First-principles data

[HSE06] Si31C33 in P-43m: unit cell volume = 648.3 Å³, number of formula units Z = 1